Calculated properties

Within Boltzmann equation in PET-MAD, on a structure that the potential relaxed and DFT didn't, BaPt2S4 in Pnma (temperature: 300) is found to have a share of the lattice thermal conductivity that is tunnelling between modes at 300 K by the Boltzmann equation in a learned potential of 2 %, a share of the heat-carrying phonons' scattering that is by four-phonon collisions at 300 K by the Boltzmann equation in a learned potential of 5 % and a free path beyond which half of the heat is carried at 300 K by the Boltzmann equation in a learned potential of 42.7 nm.
LuSCl in Pmmn (temperature: 300) was studied in Boltzmann equation in PET-MAD, on a structure that the potential relaxed and DFT didn't, where its share of the lattice thermal conductivity that is tunnelling between modes at 300 K by the Boltzmann equation in a learned potential equals 1 %, its share of the heat-carrying phonons' scattering that is by four-phonon collisions at 300 K by the Boltzmann equation in a learned potential equals 15 % and its free path beyond which half of the heat is carried at 300 K by the Boltzmann equation in a learned potential equals 45.2 nm.
Tl2HfSe3 in P21/m (temperature: 300) was studied in Boltzmann equation in PET-MAD, on a structure that the potential relaxed and DFT didn't, where its share of the lattice thermal conductivity that is tunnelling between modes at 300 K by the Boltzmann equation in a learned potential equals 14 %, its share of the heat-carrying phonons' scattering that is by four-phonon collisions at 300 K by the Boltzmann equation in a learned potential equals 13 % and its free path beyond which half of the heat is carried at 300 K by the Boltzmann equation in a learned potential equals 9.4 nm.